DFT results

According to r²SCAN, a (001) slab of Au6Cu5In (about 13 Å thick ({110} on the underlying cubic axes), with Ag for the outermost Au) has a N(E) within ~0.2 eV of EF of 0.268 states/eV per atom. At the HLE17 level, Ta3Cr2 (I4/mmm) (on the lattice of Ta3Mo2) shows a N(E) within ~0.2 eV of EF of 1.281 states/eV per atom.